{"formula": "CoAgCl3", "sg": "Cmc21", "xc": "rev-vdW-DF2", "unit cell volume (20 atoms) [Å³]": 466.3}